According to r²SCAN, tetragonal Li-Ba-Bi compound Li2BaBi2 (space group P4/nmm) has a mean energy for a set of vacant lattice sites of 0.90 eV.

According to r²SCAN, orthorhombic Ce-Co-Al compound CeCoAl4 (space group Pmma) has a mean energy for a set of vacant lattice sites of 1.20 eV.

At the r²SCAN+rVV10 level, cubic Mn-Ir compound MnIr7 (space group Fm-3m) shows a mean energy for a set of vacant lattice sites of 1.94 eV.

According to r²SCAN, orthorhombic yttrium silicide Y5Si6 (space group Cmmm) has a mean energy for a set of vacant lattice sites of 1.22 eV.

According to r²SCAN, triclinic manganese germanide Mn13Ge2 (space group P-1) has a mean energy for a set of vacant lattice sites of 1.01 eV.

According to r²SCAN, B2 FeRh (space group Pm-3m) has a mean energy for a set of vacant lattice sites of 1.26 eV.

At the r²SCAN level, LiCo5Al6 (space group Cmmm) shows a mean energy for a set of vacant lattice sites of 1.08 eV.

At the r²SCAN level, Zr3GaC2 (space group P63/mmc) shows a mean energy for a set of vacant lattice sites of 3.27 eV.

According to r²SCAN, orthorhombic lanthanum yttrium ruthenium silicide LaYRu4Si4 (space group Cmmm) has a mean energy for a set of vacant lattice sites of 2.98 eV.

According to r²SCAN, orthorhombic zirconium niobium silicide Zr2NbSi2 (space group Cmmm) has a mean energy for a set of vacant lattice sites of 2.89 eV.

At the r²SCAN level, orthorhombic La-Zn-Al compound La2Zn5Al (space group Cmcm) shows a mean energy for a set of vacant lattice sites of 1.40 eV.

According to GGA-PBEsol, orthorhombic yttrium copper antimonide Y12Cu5Sb (space group Immm) has a mean energy for a set of vacant lattice sites of 1.36 eV.